[r²SCAN] Sc4PdPt2Zn (space group R-3m): temperature coefficient of resistivity at 300 K = 0.35 % per K, resistivity ρ at T = 77 K = 5.8 micro-ohm cm, 300 K resistivity of a 8 nm line along the most conductive of the three axes = 40 micro-ohm cm, current-weighted electron mean free path at 300 K = 4.6 nm, Drude lifetime τD at T = 300 K = 7.8 fs, κel at 300 K from the Wiedemann–Franz relation = 27 W m⁻¹ K⁻¹
[PBEsol + SOC] WRu3 (space group P63/mmc): temperature coefficient of resistivity at 300 K = 0.37 % per K, resistivity ρ at T = 77 K = 3.5 micro-ohm cm, 300 K resistivity of a 8 nm line along the most conductive of the three axes = 22 micro-ohm cm, current-weighted electron mean free path at 300 K = 3.6 nm, Drude lifetime τD at T = 300 K = 6.4 fs, κel at 300 K from the Wiedemann–Franz relation = 28 W m⁻¹ K⁻¹
[r²SCAN] aluminum germanide Al5Ge (space group Cmmm, No. 65): temperature coefficient of resistivity at 300 K = 0.37 % per K, resistivity ρ at T = 77 K = 0.93 micro-ohm cm, 300 K resistivity of a 8 nm line along the most conductive of the three axes = 14 micro-ohm cm, current-weighted electron mean free path at 300 K = 11 nm, Drude lifetime τD at T = 300 K = 7.0 fs, κel at 300 K from the Wiedemann–Franz relation = 120 W m⁻¹ K⁻¹
[r²SCAN] hafnium tantalum carbide HfTa2C3 (space group Immm, No. 71): temperature coefficient of resistivity at 300 K = 0.42 % per K, resistivity ρ at T = 77 K = 2.6 micro-ohm cm, 300 K resistivity of a 8 nm line along the most conductive of the three axes = 24 micro-ohm cm, current-weighted electron mean free path at 300 K = 5.4 nm, Drude lifetime τD at T = 300 K = 5.8 fs, κel at 300 K from the Wiedemann–Franz relation = 40 W m⁻¹ K⁻¹
[r²SCAN] ordered Ba0.5Sr0.5PdIn2 (space group Amm2, No. 38): temperature coefficient of resistivity at 300 K = 0.34 % per K, resistivity ρ at T = 77 K = 5.8 micro-ohm cm, 300 K resistivity of a 8 nm line along the most conductive of the three axes = 47 micro-ohm cm, current-weighted electron mean free path at 300 K = 8.6 nm, Drude lifetime τD at T = 300 K = 12 fs, κel at 300 K from the Wiedemann–Franz relation = 27 W m⁻¹ K⁻¹
[r²SCAN] PdAuBi2 intermetallic (space group P-3m1, No. 164): temperature coefficient of resistivity at 300 K = 0.34 % per K, resistivity ρ at T = 77 K = 3.8 micro-ohm cm, 300 K resistivity of a 8 nm line along the most conductive of the three axes = 28 micro-ohm cm, current-weighted electron mean free path at 300 K = 7.9 nm, Drude lifetime τD at T = 300 K = 7.4 fs, κel at 300 K from the Wiedemann–Franz relation = 44 W m⁻¹ K⁻¹